Calculated properties

(1 1 0)-oriented K₂TlIn surface [F4̄3m], 5.8 Å slab / GGA-PBEsol (remark: doubtful: so small a gap may close between the k-points) / calculated E_gap: 0.0 eV
MgIn₂SnP₄ [I4̄], gap: G0W0, wavelength: 589, thickness: 500 / an independent-particle absorption spectrum (r2SCAN+rVV10, shifted to G0W0's gap) (remark: on G0W0's gap) / abs. coeff. (589 nm): 3.73 per μm / theoretical maximum solar cell efficiency for a film 500 nm thick: 26.3 % / n at 589 nm: 3.31 / optical anisotropy Δn (589 nm): 0.028